CuZrF6 [C2/m], (001) surface, 12.4 Å film | SCAN+rVV10 | largest single-site spin moment (m_max) 0.841 Bohr magnetons
TiTa2Se4 [C2/m] | HSE06 | largest single-site spin moment (m_max) 1.228 Bohr magnetons
O2 V1 [I41/a], in the NbO2 lattice | r²SCAN+D3(BJ) (remark: doubtful: differences from other cells or methods may come from unequal k-meshes, smearings or other settings) | largest single-site spin moment (m_max) 0.903 Bohr magnetons
Cu2 Mn1 S3 Se1 Si1 [Cm], external pressure of 5 GPa | r²SCAN0 | largest single-site spin moment (m_max) 4.491 Bohr magnetons
Br3 Mn1 Tl1 [Pm-3m], in the TlMnCl3 lattice | LDA (remark: doubtful: the result may have an error that comes from the set-up or the analysis) | largest single-site spin moment (m_max) 3.951 Bohr magnetons
Cr1 O2 Sr1 [P4/mmm], +2% (100) biaxial strain | optPBE-vdW | largest single-site spin moment (m_max) 3.093 Bohr magnetons | total energy per atom referenced to zero strain 6.986 meV per atom | avg. in-plane stress (+ = tension) 4.109 GPa
Se8 Ta2 V1 W1 [P3m1] | r²SCAN+rVV10 | largest single-site spin moment (m_max) 1.163 Bohr magnetons
K3HWOS4 [Pmn21], I substituting for S (site 2 of 3), 1 in 16 | HSE06 (remark: doubtful: two programs disagree under PBEsol) | largest single-site spin moment (m_max) 0.305 Bohr magnetons